crystal, space group, case, theory, electron effective mass [electron masses]
orthorhombic Ga2STe2, "Imm2, orthorhombic", +1.5% biaxial (100) strain at constant perpendicular cell length, optB88-vdW, 0.17